Simulation summary

Ca$_4$AsPO (I4mm, No. 107)
functional: r²SCAN with spin–orbit coupling
ratio of a-axis electrical conductivity to relaxation time at 900 K without doping: 0.00039 ×10¹⁸ per Ω m s
σ$_{cc}$/τ at zero doping and T = 900 K: 0.00014 ×10¹⁸ per Ω m s

AgScTe$_2$ (P$\bar{3}$m1, No. 164)
functional: r²SCAN with spin–orbit coupling
remark: The undoped crystal's own electrons and holes change the coefficient by 10 μV/K or more up to 10¹⁸ per cm³ at 300 K, up to 10¹⁹ at 600 K and up to 10²⁰ at 900 K, and the second set's often at heavier doping and lower temperature too. Those values hang on the gap, and on giving electrons and holes the same relaxation time. r2SCAN usually makes a gap too narrow. HSE06 gives these bands a gap of 0.52 eV
relaxation-time-normalized electrical conductivity of the undoped crystal at 300 K: 0.10 ×10¹⁸ per Ω m s
relaxation-time-normalized electrical conductivity of the undoped crystal at 600 K: 1.1 ×10¹⁸ per Ω m s
relaxation-time-normalized electrical conductivity of the undoped crystal at 900 K: 3.1 ×10¹⁸ per Ω m s

ScCu$_4$In (F$\bar{4}$3m, No. 216)
functional: r²SCAN with spin–orbit coupling
remark: The undoped crystal's own electrons and holes change the coefficient by 10 μV/K or more up to 10²¹ per cm³ at 300 K, up to 10²¹ at 600 K and up to 10²¹ at 900 K, and the second set's often at heavier doping and lower temperature too. Those values hang on the overlap, and on giving electrons and holes the same relaxation time. r2SCAN can close a real gap. HSE06 gives these bands no gap
relaxation-time-normalized electrical conductivity of the undoped crystal at 300 K: 38 ×10¹⁸ per Ω m s
relaxation-time-normalized electrical conductivity of the undoped crystal at 600 K: 44 ×10¹⁸ per Ω m s
relaxation-time-normalized electrical conductivity of the undoped crystal at 900 K: 54 ×10¹⁸ per Ω m s

stannite Cu$_2$ZnGeSe$_4$ (I$\bar{4}$2m, No. 121)
functional: r²SCAN with spin–orbit coupling
remark: The undoped crystal's own electrons and holes change the coefficient by 10 μV/K or more up to 10¹⁹ per cm³ at 300 K, up to 10²⁰ at 600 K and up to 10²⁰ at 900 K, and the second set's often at heavier doping and lower temperature too. Those values, of which some even have their sign reversed, hang on the gap, and on giving electrons and holes the same relaxation time. r2SCAN usually makes a gap too narrow. HSE06 gives these bands a gap of 0.73 eV
ratio of a-axis electrical conductivity to relaxation time at 300 K without doping: 0.25 ×10¹⁸ per Ω m s
ratio of a-axis electrical conductivity to relaxation time at 600 K without doping: 1.1 ×10¹⁸ per Ω m s
ratio of a-axis electrical conductivity to relaxation time at 900 K without doping: 3.0 ×10¹⁸ per Ω m s
σ$_{cc}$/τ at zero doping and T = 300 K: 0.19 ×10¹⁸ per Ω m s
σ$_{cc}$/τ at zero doping and T = 600 K: 0.93 ×10¹⁸ per Ω m s
σ$_{cc}$/τ at zero doping and T = 900 K: 2.5 ×10¹⁸ per Ω m s

In$_7$AlSb$_8$ (F$\bar{4}$3m, No. 216)
functional: r²SCAN with spin–orbit coupling
remark: The undoped crystal's own electrons and holes change the coefficient by 10 μV/K or more up to 10¹⁸ per cm³ at 300 K, up to 10¹⁹ at 600 K and up to 10¹⁹ at 900 K, and the second set's often at heavier doping and lower temperature too. Those values, of which some even have their sign reversed, hang on the gap, and on giving electrons and holes the same relaxation time. r2SCAN usually makes a gap too narrow. HSE06 gives these bands a gap of 0.38 eV
relaxation-time-normalized electrical conductivity of the undoped crystal at 300 K: 0.072 ×10¹⁸ per Ω m s
relaxation-time-normalized electrical conductivity of the undoped crystal at 600 K: 0.46 ×10¹⁸ per Ω m s
relaxation-time-normalized electrical conductivity of the undoped crystal at 900 K: 1.1 ×10¹⁸ per Ω m s

Sr$_2$Ca$_2$BiSbO (I4mm, No. 107)
functional: HSE06 with spin–orbit coupling
ratio of a-axis electrical conductivity to relaxation time at 600 K without doping: 0.00074 ×10¹⁸ per Ω m s
ratio of a-axis electrical conductivity to relaxation time at 900 K without doping: 0.024 ×10¹⁸ per Ω m s
σ$_{cc}$/τ at zero doping and T = 600 K: 9.8e-05 ×10¹⁸ per Ω m s
σ$_{cc}$/τ at zero doping and T = 900 K: 0.0036 ×10¹⁸ per Ω m s

TaPtS$_5$ (Cmcm, No. 63)
functional: HSE06 with spin–orbit coupling
relaxation-time-normalized electrical conductivity of the undoped crystal at 300 K: 120 ×10¹⁸ per Ω m s
relaxation-time-normalized electrical conductivity of the undoped crystal at 600 K: 120 ×10¹⁸ per Ω m s
relaxation-time-normalized electrical conductivity of the undoped crystal at 900 K: 120 ×10¹⁸ per Ω m s

Y2Ag2Te3Se (Cm)
functional: r²SCAN with spin–orbit coupling
remark: The undoped crystal's own electrons and holes change the coefficient by 10 μV/K or more up to 10¹⁸ per cm³ at 900 K, and the second set's often at heavier doping and lower temperature too. Those values hang on the gap, and on giving electrons and holes the same relaxation time. r2SCAN usually makes a gap too narrow. HSE06 gives these bands a gap of 1.23 eV
ratio of electrical conductivity to relaxation time along the highest-conductivity axis at 600 K without doping: 0.00085 ×10¹⁸ per Ω m s
ratio of electrical conductivity to relaxation time along the highest-conductivity axis at 900 K without doping: 0.029 ×10¹⁸ per Ω m s
intrinsic conductivity per relaxation time σ/τ at 600 K along the second most conductive axis: 0.00066 ×10¹⁸ per Ω m s
intrinsic conductivity per relaxation time σ/τ at 900 K along the second most conductive axis: 0.021 ×10¹⁸ per Ω m s
undoped conductivity-to-relaxation-time ratio in the third most conductive principal direction at 600 K: 0.00036 ×10¹⁸ per Ω m s
undoped conductivity-to-relaxation-time ratio in the third most conductive principal direction at 900 K: 0.012 ×10¹⁸ per Ω m s

BaMg$_4$Si$_3$ (P4/mmm, No. 123)
functional: HSE06 with spin–orbit coupling
relaxation-time-normalized electrical conductivity of the undoped crystal at 300 K: 27 ×10¹⁸ per Ω m s
relaxation-time-normalized electrical conductivity of the undoped crystal at 600 K: 31 ×10¹⁸ per Ω m s
relaxation-time-normalized electrical conductivity of the undoped crystal at 900 K: 37 ×10¹⁸ per Ω m s

K5CuSb2 (R-3m)
functional: r²SCAN with spin–orbit coupling
remark: The undoped crystal's own electrons and holes change the coefficient by 10 μV/K or more up to 10¹⁸ per cm³ at 900 K, and the second set's often at heavier doping and lower temperature too. Those values hang on the gap, and on giving electrons and holes the same relaxation time. r2SCAN usually makes a gap too narrow. HSE06 gives these bands a gap of 1.34 eV
relaxation-time-normalized electrical conductivity of the undoped crystal at 900 K: 0.0035 ×10¹⁸ per Ω m s

CaGa2 (P63/mmc)
functional: r²SCAN with spin–orbit coupling
remark: The undoped crystal's own electrons and holes change the coefficient by 10 μV/K or more up to 10²⁰ per cm³ at 300 K, up to 10²⁰ at 600 K and up to 10²¹ at 900 K, and the second set's often at heavier doping and lower temperature too. Those values, of which some even have their sign reversed, hang on the overlap, and on giving electrons and holes the same relaxation time. r2SCAN can close a real gap. HSE06 gives these bands no gap
relaxation-time-normalized electrical conductivity of the undoped crystal at 300 K: 75 ×10¹⁸ per Ω m s
relaxation-time-normalized electrical conductivity of the undoped crystal at 600 K: 78 ×10¹⁸ per Ω m s
relaxation-time-normalized electrical conductivity of the undoped crystal at 900 K: 83 ×10¹⁸ per Ω m s

Ag$_2$SnTeSe$_2$ (Cmc2$_1$, No. 36)
functional: HSE06 with spin–orbit coupling
ratio of a-axis electrical conductivity to relaxation time at 600 K without doping: 0.0058 ×10¹⁸ per Ω m s
ratio of a-axis electrical conductivity to relaxation time at 900 K without doping: 0.081 ×10¹⁸ per Ω m s
intrinsic electrical conductivity in the b direction divided by the relaxation time at 600 K: 0.0068 ×10¹⁸ per Ω m s
intrinsic electrical conductivity in the b direction divided by the relaxation time at 900 K: 0.094 ×10¹⁸ per Ω m s
σ$_{cc}$/τ at zero doping and T = 600 K: 0.0080 ×10¹⁸ per Ω m s
σ$_{cc}$/τ at zero doping and T = 900 K: 0.11 ×10¹⁸ per Ω m s